crystal, symmetry, functional, remark, result
Pd5InAs, P4/mmm, r²SCAN+SOC, "The undoped crystal's own electrons and holes change the coefficient by 10 μV/K or more up to 10²⁰ per cm³ at 300 K, up to 10²¹ at 600 K and up to 10²¹ at 900 K, and the second set's often at heavier doping and lower temperature too. Those values, of which some even have their sign reversed, hang on the overlap, and on giving electrons and holes the same relaxation time. r2SCAN can close a real gap", undoped Seebeck coefficient (300 K) -2 μV/K; undoped Seebeck coefficient (600 K) -1 μV/K; undoped Seebeck coefficient (900 K) 0 μV/K
Sb2TeSe2, R3m, r²SCAN+SOC, "The undoped crystal's own electrons and holes change the coefficient by 10 μV/K or more up to 10¹⁹ per cm³ at 600 K and up to 10²⁰ at 900 K, and the second set's often at heavier doping and lower temperature too. Those values hang on the gap, and on giving electrons and holes the same relaxation time. r2SCAN usually makes a gap too narrow. HSE06 gives these bands a gap of 0.32 eV", "undoped Seebeck coefficient (c, 300 K) 138 μV/K; undoped Seebeck coefficient (c, 600 K) 221 μV/K; undoped Seebeck coefficient (c, 900 K) 219 μV/K"
LaAgPb, "P6_3mc, hexagonal", r²SCAN+SOC, "The undoped crystal's own electrons and holes change the coefficient by 10 μV/K or more up to 10²⁰ per cm³ at 300 K, up to 10²⁰ at 600 K and up to 10²⁰ at 900 K, and the second set's often at heavier doping and lower temperature too. Those values, of which some even have their sign reversed, hang on the overlap, and on giving electrons and holes the same relaxation time. r2SCAN can close a real gap", undoped Seebeck coefficient (300 K) -39 μV/K; undoped Seebeck coefficient (600 K) -44 μV/K; undoped Seebeck coefficient (900 K) -36 μV/K
BeZnSi2P4, "I-4, tetragonal", HSE06+SOC, -, "undoped Seebeck coefficient (a, 900 K) -148 μV/K; undoped Seebeck coefficient (c, 900 K) -152 μV/K"
TaP, "I4_1md, tetragonal", r²SCAN+SOC, "The undoped crystal's own electrons and holes change the coefficient by 10 μV/K or more up to 10²⁰ per cm³ at 300 K, up to 10²⁰ at 600 K and up to 10²¹ at 900 K, and the second set's often at heavier doping and lower temperature too. Those values, of which some even have their sign reversed, hang on the overlap, and on giving electrons and holes the same relaxation time. r2SCAN can close a real gap. HSE06 gives these bands no gap", undoped Seebeck coefficient (300 K) -12 μV/K; undoped Seebeck coefficient (600 K) -20 μV/K; undoped Seebeck coefficient (900 K) -22 μV/K
Pd3Bi2S2, "C2/m, monoclinic", r²SCAN+SOC, "The undoped crystal's own electrons and holes change the coefficient by 10 μV/K or more up to 10²¹ per cm³ at 300 K, up to 10²¹ at 600 K and up to 10²¹ at 900 K, and the second set's often at heavier doping and lower temperature too. Those values, of which some even have their sign reversed, hang on the overlap, and on giving electrons and holes the same relaxation time. r2SCAN can close a real gap. HSE06 gives these bands no gap", "undoped Seebeck coefficient (third, 300 K) -5 μV/K; undoped Seebeck coefficient (third, 600 K) -8 μV/K; undoped Seebeck coefficient (third, 900 K) -9 μV/K"
YN, "P6_3/mmc, hexagonal", r²SCAN+SOC, -, undoped Seebeck coefficient (600 K) -53 μV/K; undoped Seebeck coefficient (900 K) -51 μV/K
brownmillerite Sr2In2O5, "Ima2, orthorhombic", r²SCAN+SOC, -, undoped Seebeck coefficient (900 K) -326 μV/K
CaP7, P21/c, HSE06+SOC, -, "undoped Seebeck coefficient (best conducting, 900 K) -216 μV/K; undoped Seebeck coefficient (second, 900 K) -135 μV/K; undoped Seebeck coefficient (third, 900 K) -358 μV/K"
LiSrSb, "Pnma, orthorhombic", HSE06+SOC, -, undoped Seebeck coefficient (600 K) 78 μV/K; undoped Seebeck coefficient (900 K) 28 μV/K
Cu2HfS3, "P2_1/m, monoclinic", r²SCAN+SOC, "The undoped crystal's own electrons and holes change the coefficient by 10 μV/K or more up to 10¹⁸ per cm³ at 600 K and up to 10¹⁹ at 900 K, and the second set's often at heavier doping and lower temperature too. Those values hang on the gap, and on giving electrons and holes the same relaxation time. r2SCAN usually makes a gap too narrow", "undoped Seebeck coefficient (best conducting, 600 K) -78 μV/K; undoped Seebeck coefficient (best conducting, 900 K) -115 μV/K; undoped Seebeck coefficient (second, 600 K) 408 μV/K; undoped Seebeck coefficient (second, 900 K) 313 μV/K; undoped Seebeck coefficient (third, 600 K) 543 μV/K; undoped Seebeck coefficient (third, 900 K) 502 μV/K"
AgAsSeO6, "P312, trigonal", r²SCAN+SOC, "The undoped crystal's own electrons and holes change the coefficient by 10 μV/K or more up to 10¹⁸ per cm³ at 600 K and up to 10¹⁹ at 900 K, and the second set's often at heavier doping and lower temperature too. Those values, of which some even have their sign reversed, hang on the gap, and on giving electrons and holes the same relaxation time. r2SCAN usually makes a gap too narrow. HSE06 gives these bands a gap of 1.97 eV", undoped Seebeck coefficient (600 K) -338 μV/K; undoped Seebeck coefficient (900 K) -232 μV/K
PdAg2S, Cmcm, HSE06+SOC, -, "undoped Seebeck coefficient (a, 300 K) -9 μV/K; undoped Seebeck coefficient (a, 600 K) -16 μV/K; undoped Seebeck coefficient (a, 900 K) -23 μV/K; undoped Seebeck coefficient (b, 300 K) 2 μV/K; undoped Seebeck coefficient (b, 600 K) 0 μV/K; undoped Seebeck coefficient (b, 900 K) -4 μV/K"
Ca3GaAs3, "Pnma, orthorhombic", r²SCAN+SOC, "The undoped crystal's own electrons and holes change the coefficient by 10 μV/K or more up to 10¹⁹ per cm³ at 900 K, and the second set's often at heavier doping and lower temperature too. Those values hang on the gap, and on giving electrons and holes the same relaxation time. r2SCAN usually makes a gap too narrow. HSE06 gives these bands a gap of 0.95 eV", "undoped Seebeck coefficient (a, 600 K) -188 μV/K; undoped Seebeck coefficient (a, 900 K) -129 μV/K; undoped Seebeck coefficient (b, 600 K) -350 μV/K; undoped Seebeck coefficient (b, 900 K) -317 μV/K; undoped Seebeck coefficient (c, 600 K) 499 μV/K; undoped Seebeck coefficient (c, 900 K) 376 μV/K"
RhSiTe, "P2_1/c, monoclinic", r²SCAN+SOC, "The undoped crystal's own electrons and holes change the coefficient by 10 μV/K or more up to 10¹⁸ per cm³ at 600 K and up to 10¹⁹ at 900 K, and the second set's often at heavier doping and lower temperature too. Those values hang on the gap, and on giving electrons and holes the same relaxation time. r2SCAN usually makes a gap too narrow. HSE06 gives these bands a gap of 0.95 eV", undoped Seebeck coefficient (600 K) 121 μV/K; undoped Seebeck coefficient (900 K) 93 μV/K
Ag2GeTe3, "Cmc2_1, orthorhombic", r²SCAN+SOC, "The undoped crystal's own electrons and holes change the coefficient by 10 μV/K or more up to 10¹⁸ per cm³ at 300 K, up to 10¹⁹ at 600 K and up to 10²⁰ at 900 K, and the second set's often at heavier doping and lower temperature too. Those values, of which some even have their sign reversed, hang on the gap, and on giving electrons and holes the same relaxation time. r2SCAN usually makes a gap too narrow. HSE06 gives these bands a gap of 0.44 eV", undoped Seebeck coefficient (300 K) -158 μV/K; undoped Seebeck coefficient (600 K) -62 μV/K; undoped Seebeck coefficient (900 K) -4 μV/K